First-principles data

Within r²SCAN+D4, Ag<sub>4</sub>SO<sub>4</sub> (I-4, #82) is found to have a cell volume (Z = 2) of 273.6 Å³.
Within PBEsol, Li<sub>6</sub>CSe (P-6m2, #187) is found to have a conventional cell volume (8 atoms) of 107.5 Å³.
Zr2Pd3Ag (P4mm) was studied in PBEsol, where its cell volume V equals 102.8 Å³ and its number of formula units Z equals 1.
Within PBE, Na4TiO4 (P-1) is found to have a cell volume (18 atoms) of 260.8 Å³ and a volume per atom of 14.49 Å³.
AlNi (C2/m, #12) was studied in PBEsol, where its unit cell volume (Z = 4) equals 95.52 Å³.
Within LDA, Rb2FeH4 (I4/mmm) is found to have a unit cell volume (14 atoms) of 264.6 Å³.
Within MACE-MPA-0 (machine-learned potential), Cd<sub>2</sub>MgBaO<sub>4</sub> (P4/mmm, #123) is found to have a unit cell volume (Z = 1) of 125.1 Å³.
Ti4In2CN (P-3m1) was studied in PBEsol, where its unit cell volume equals 115.0 Å³ and its number of atoms in the cell equals 8.
Within BEEF-vdW, BiSbV<sub>2</sub>O<sub>8</sub> (P2, #3) is found to have a conventional cell volume of 212.5 Å³ and a number of formula units Z of 1.
SnGe<sub>4</sub>Te<sub>5</sub> (I4/mmm, #139) was studied in PBE, where its volume of the conventional unit cell equals 568.7 Å³, its number of formula units Z equals 2 and its volume per atom equals 28.44 Å³.
Within r²SCAN+rVV10, La2Ti2O7 (C2/m) is found to have a conventional cell volume of 357.9 Å³, a number of formula units Z of 2 and a volume per atom of 16.27 Å³.
Within r²SCAN-L, LaMg<sub>6</sub>Ca (P-6m2, #187) is found to have a conventional cell volume of 212.9 Å³ and a number of atoms in the cell of 8.
Within MS1, Pt<sub>2</sub>Zr<sub>2</sub>Ca (I4/mmm, #139) is found to have a cell volume (10 atoms) of 229.0 Å³.
Mn<sub>12</sub>O<sub>7</sub>F<sub>17</sub> (P1, #1) was studied in r²SCAN+U, where its unit cell volume (36 atoms) equals 419.8 Å³.
Within r²SCAN+U, Ti<sub>5</sub>Sr<sub>3</sub>O<sub>12</sub> (Ia-3d, #230) is found to have a conventional cell volume of 2147 Å³ and a number of atoms in the cell of 160.
Within PBEsol, TaV3Ga4 (Cm) is found to have a volume of the conventional unit cell of 228.4 Å³ and a number of formula units Z of 2.